V4CH3 in R-3m was studied in r2SCAN, where its hull distance equals 67 meV/atom, its E_coh equals 4.50 eV/atom, its DOS(E_F) equals 0.57 per eV per atom, its band value of the electronic specific heat coefficient equals 10.88 mJ/(mol K²) and its crystal density equals 5.67 g cm⁻³.
Dy3Ru4Al12 in P63/mmc was studied in r2SCAN, where its hull distance equals 0.0 meV/atom, its DOS(E_F) equals 0.39 per eV per atom, its band value of the electronic specific heat coefficient equals 17.3 mJ/(mol K²), its crystal density equals 6.39 g cm⁻³ and its total magnetic moment without the 4f contribution equals 0.73 μB per formula unit. When it is measured, the density is 6.3 g/cm³ (Gd3Ru4Al12 type, single crystal, 298 K).
Ti4GaC2As in P-6m2 was studied in r2SCAN, where its hull distance equals 43 meV/atom, its E_coh equals 5.88 eV/atom, its DOS(E_F) equals 0.53 per eV per atom, its band value of the electronic specific heat coefficient equals 9.92 mJ/(mol K²) and its crystal density equals 5.55 g cm⁻³.
Ca4PdAg in C2/c was studied in r2SCAN, where its hull distance equals 31 meV/atom, its E_coh equals 2.91 eV/atom, its DOS(E_F) equals 0.57 per eV per atom, its band value of the electronic specific heat coefficient equals 7.98 mJ/(mol K²) and its crystal density equals 3.42 g cm⁻³.
Within r2SCAN, CuAu4Al3 in I4/mmm is found to have a hull distance of 68 meV/atom, an E_coh of 3.82 eV/atom, a DOS(E_F) of 0.22 per eV per atom, a band value of the electronic specific heat coefficient of 4.08 mJ/(mol K²), a crystal density of 12.44 g cm⁻³ and a ΔE_f with SOC of -0.292 eV/atom.
Within r2SCAN, IrO2F in Cc is found to have a hull distance of 54 meV/atom, an E_coh of 4.44 eV/atom, a DOS(E_F) of 0.14 per eV per atom, a band value of the electronic specific heat coefficient of 1.36 mJ/(mol K²), a crystal density of 8.79 g cm⁻³ and a ΔE_f with SOC of -1.043 eV/atom.
Mg3Pt12In in P4/mmm was studied in r2SCAN, where its hull distance equals 2 meV/atom, its E_coh equals 5.31 eV/atom, its DOS(E_F) equals 0.86 per eV per atom, its band value of the electronic specific heat coefficient equals 32.5 mJ/(mol K²), its crystal density equals 17.03 g cm⁻³ and its ΔE_f with SOC equals -0.544 eV/atom.
Within r2SCAN, Nb2VC2 in C2/m is found to have a hull distance of 39 meV/atom, an E_coh of 7.16 eV/atom, a DOS(E_F) of 0.41 per eV per atom, a band value of the electronic specific heat coefficient of 4.85 mJ/(mol K²) and a crystal density of 7.09 g cm⁻³.
Within r2SCAN, PtIn in P63/mmc is found to have a hull distance of 0.0 meV/atom, an E_coh of 4.67 eV/atom, a DOS(E_F) of 0.30 per eV per atom, a band value of the electronic specific heat coefficient of 1.42 mJ/(mol K²), a crystal density of 12.66 g cm⁻³ and a ΔE_f with SOC of -0.590 eV/atom.
Sc5Si2Se2 in Cmce was studied in r2SCAN, where its hull distance equals 34 meV/atom, its E_coh equals 5.09 eV/atom, its DOS(E_F) equals 0.57 per eV per atom, its band value of the electronic specific heat coefficient equals 12.15 mJ/(mol K²) and its crystal density equals 4.20 g cm⁻³.
Within r2SCAN, FeCo2Pt9 in P4/mmm is found to have a hull distance of 2 meV/atom, an E_coh of 5.62 eV/atom, a DOS(E_F) of 0.72 per eV per atom, a band value of the electronic specific heat coefficient of 20.4 mJ/(mol K²), a crystal density of 18.33 g cm⁻³ and a ΔE_f with SOC of -0.171 eV/atom.
Ca2Rh2Tl3 in C2/m was studied in r2SCAN, where its hull distance equals 4 meV/atom, its E_coh equals 3.42 eV/atom, its DOS(E_F) equals 0.36 per eV per atom, its band value of the electronic specific heat coefficient equals 6.02 mJ/(mol K²), its crystal density equals 9.27 g cm⁻³ and its ΔE_f with SOC equals -0.410 eV/atom.